First-principles data

Calculations on EuO8P2V in C2/m with r²SCAN+U yield a net magnetic moment μ of 0.7 μ_B/atom.
With r2SCAN meta-GGA, we obtain for Li3NpAs2 in P-3m1 a net magnetic moment μ of 0.7 μ_B/atom.
Calculations on Ag4CoCu3 in P3m1 (biaxially strained by +0.75% in the (10-10) plane) with DFT (PBEsol) yield a net magnetic moment μ of 0.2 μ_B/atom.
Calculations on CsRb3Gd4Se8 in R-3m with HSE06 hybrid DFT yield a net magnetic moment μ of 1.8 μ_B/atom.
Calculations on GeHf4Si3 in P2_1/m with r2SCAN meta-GGA yield a net magnetic moment μ of 0.0 μ_B/atom.
Calculations on Al3CrO8Zn2 in R-3m with r²SCAN+U yield a net magnetic moment μ of 0.0 μ_B/atom.
With r²SCAN+U, we obtain for O6PuRa2U in Fm-3m a net magnetic moment μ of 0.0 μ_B/atom.
With r2SCAN meta-GGA, we obtain for Cu3Fe2MgO8 in R-3m a net magnetic moment μ of 0.4 μ_B/atom.
Calculations on Al5La3O12 garnet with HSE06 hybrid DFT yield a net magnetic moment μ of 0.0 μ_B/atom.
Calculations on MnGa2Cl8 in Pc with r²SCAN+U+rVV10 (remark: the magnetic order is undecided) yield a net magnetic moment μ of 0.5 μ_B/atom.
Calculations on Rh3Pd2B2 in C2/m with r2SCAN meta-GGA yield a net magnetic moment μ of 0.1 μ_B/atom.
With r2SCAN meta-GGA, we obtain for Ce2Ga7Pd in P4mm (remark: the magnetic order is undecided) a net magnetic moment μ of 0.2 μ_B/atom.
Calculations on As7C8MnTi16 in P-6m2 with r2SCAN meta-GGA yield a net magnetic moment μ of 0.0 μ_B/atom.
Calculations on La2NTe in Cccm with r²SCAN+rVV10 yield a net magnetic moment μ of 0.0 μ_B/atom.
With HSE06 hybrid DFT, we obtain for the (11-20) surface of Fe2Co in P-6m2 (3.6 Å film) (remark: doubtful: the cells may differ in a second way, such as a distortion that only some of them made, so their differences needn't come from the stated change) a net magnetic moment μ of 2.7 μ_B/atom.
With BLYP, we obtain for Co2Cu7 in P-31m a net magnetic moment μ of 0.3 μ_B/atom.
With r2SCAN meta-GGA, we obtain for VMoIr2 in P4/mmm a net magnetic moment μ of 0.0 μ_B/atom.
With v2-sregTM, we obtain for FePtNi in P-6m2 a net magnetic moment μ of 1.3 μ_B/atom.
With r2SCAN meta-GGA, we obtain for NiTi3Y2 in R-3m (remark: the magnetic order is undecided) a net magnetic moment μ of 0.3 μ_B/atom.
With r²SCAN+U, we obtain for Li3MnNbO6 in C2 a net magnetic moment μ of 0.3 μ_B/atom.
Calculations on SrCr2O4 in Pnma with HSE06 hybrid DFT yield a net magnetic moment μ of 0.0 μ_B/atom.
Calculations on AlO2Pt2 in P-3m1 with r2SCAN meta-GGA (remark: the magnetic order is undecided) yield a net magnetic moment μ of 0.2 μ_B/atom.
With r²SCAN+U, we obtain for Na3Ba2NpO6 in C2/m a net magnetic moment μ of 0.2 μ_B/atom.
With DFT-LDA, we obtain for tolbachite (Cl2Cu) a net magnetic moment μ of 0.0 μ_B/atom.